formula	space group	theory	result
SnMnBa2O6	Fm-3m, #225	r²SCAN+U	mean Bader atomic volume of barium 20.4 Å^3; mean Bader atomic volume of manganese 6.9 Å^3; mean Bader atomic volume of tin 9.6 Å^3; mean Bader atomic volume of oxygen 12.1 Å^3
ZnGaAl	Amm2	DFT-r2SCAN	mean Bader atomic volume of zinc 17.0 Å^3; mean Bader atomic volume of gallium 18.9 Å^3; mean Bader atomic volume of aluminum 12.9 Å^3
C4H16N2O8S2Zn	C2/m, #12	r²SCAN+rVV10	mean Bader atomic volume of nitrogen 10.5 Å^3; mean Bader atomic volume of hydrogen 5.4 Å^3; mean Bader atomic volume of zinc 10.2 Å^3; mean Bader atomic volume of carbon 9.2 Å^3; mean Bader atomic volume of oxygen 16.5 Å^3; mean Bader atomic volume of sulfur 3.6 Å^3
MoSn2Sr3O9	C2/m, #12	r²SCAN+U	mean Bader atomic volume of strontium 16.5 Å^3; mean Bader atomic volume of tin 9.2 Å^3; mean Bader atomic volume of molybdenum 10.2 Å^3; mean Bader atomic volume of oxygen 13.4 Å^3
MoV6Nb	Amm2, #38	DFT-r2SCAN	mean Bader atomic volume of niobium 16.8 Å^3; mean Bader atomic volume of vanadium 13.1 Å^3; mean Bader atomic volume of molybdenum 19.5 Å^3
Zn2Fe(PO4)2	P-1	r²SCAN+U	mean Bader atomic volume of zinc 10.4 Å^3; mean Bader atomic volume of iron 9.8 Å^3; mean Bader atomic volume of phosphorus 2.7 Å^3; mean Bader atomic volume of oxygen 14.6 Å^3
CuCeBaSeS2	Cmcm, #63	r²SCAN+rVV10	mean Bader atomic volume of barium 27.0 Å^3; mean Bader atomic volume of cerium 20.1 Å^3; mean Bader atomic volume of copper 14.2 Å^3; mean Bader atomic volume of selenium 31.1 Å^3; mean Bader atomic volume of sulfur 31.0 Å^3
PuTh2P3	Immm, #71	DFT-r2SCAN	mean Bader atomic volume of thorium 22.5 Å^3; mean Bader atomic volume of plutonium 21.4 Å^3; mean Bader atomic volume of phosphorus 27.5 Å^3
Pt5PdNi6	Immm, #71	DFT-r2SCAN	mean Bader atomic volume of nickel 10.0 Å^3; mean Bader atomic volume of palladium 14.5 Å^3; mean Bader atomic volume of platinum 16.5 Å^3
CuCd2F8	C2/m	DFT-r2SCAN	mean Bader atomic volume of copper 6.5 Å^3; mean Bader atomic volume of cadmium 13.1 Å^3; mean Bader atomic volume of fluorine 12.9 Å^3
Sc6Mg5In	Cmmm	DFT-r2SCAN	mean Bader atomic volume of scandium 17.2 Å^3; mean Bader atomic volume of magnesium 25.6 Å^3; mean Bader atomic volume of indium 44.5 Å^3
Ba2Ti6O11N2	C2/m	DFT-r2SCAN	mean Bader atomic volume of barium 23.8 Å^3; mean Bader atomic volume of titanium 7.1 Å^3; mean Bader atomic volume of oxygen 13.7 Å^3; mean Bader atomic volume of nitrogen 13.6 Å^3
Nb3Ta3B4	Amm2, #38	DFT-r2SCAN	mean Bader atomic volume of tantalum 13.5 Å^3; mean Bader atomic volume of niobium 13.8 Å^3; mean Bader atomic volume of boron 11.0 Å^3
MgZn2-type Cd2Ca	-	DFT-r2SCAN	mean Bader atomic volume of calcium 16.2 Å^3; mean Bader atomic volume of cadmium 29.2 Å^3
Rh2ScSr	P4/mmm, #123	DFT-r2SCAN	mean Bader atomic volume of strontium 17.4 Å^3; mean Bader atomic volume of scandium 10.3 Å^3; mean Bader atomic volume of rhodium 25.2 Å^3
Mo5V2Nb5	C2/m, #12	DFT-r2SCAN	mean Bader atomic volume of niobium 15.6 Å^3; mean Bader atomic volume of vanadium 12.0 Å^3; mean Bader atomic volume of molybdenum 18.3 Å^3
V2CuBaO7	Pnma, #62	r²SCAN+U	mean Bader atomic volume of barium 22.9 Å^3; mean Bader atomic volume of copper 10.2 Å^3; mean Bader atomic volume of vanadium 7.6 Å^3; mean Bader atomic volume of oxygen 15.3 Å^3
Ce3PN5	I4/mcm, #140	DFT-r2SCAN	mean Bader atomic volume of cerium 16.6 Å^3; mean Bader atomic volume of phosphorus 3.6 Å^3; mean Bader atomic volume of nitrogen 13.4 Å^3
PtNi3Si2	P4mm, #99	DFT-r2SCAN	mean Bader atomic volume of nickel 11.1 Å^3; mean Bader atomic volume of platinum 19.0 Å^3; mean Bader atomic volume of silicon 9.9 Å^3
CdZn2O3	Cc	DFT-r2SCAN	mean Bader atomic volume of cadmium 16.5 Å^3; mean Bader atomic volume of zinc 10.7 Å^3; mean Bader atomic volume of oxygen 13.5 Å^3
Cu2Pd3Si	Cmmm, #65	DFT-r2SCAN	mean Bader atomic volume of palladium 15.6 Å^3; mean Bader atomic volume of copper 11.2 Å^3; mean Bader atomic volume of silicon 10.4 Å^3
Sn2Pt9Fe	P4/mmm, #123	DFT-r2SCAN	mean Bader atomic volume of iron 9.6 Å^3; mean Bader atomic volume of platinum 17.0 Å^3; mean Bader atomic volume of tin 13.5 Å^3
radtkeite (Hg3S2ICl)	-	r²SCAN+rVV10	mean Bader atomic volume of mercury 23.3 Å^3; mean Bader atomic volume of sulfur 27.5 Å^3; mean Bader atomic volume of iodine 41.0 Å^3; mean Bader atomic volume of chlorine 31.1 Å^3
Ga4Rh2Mg	P42/mnm, #136	DFT-r2SCAN	mean Bader atomic volume of magnesium 6.2 Å^3; mean Bader atomic volume of rhodium 21.2 Å^3; mean Bader atomic volume of gallium 15.8 Å^3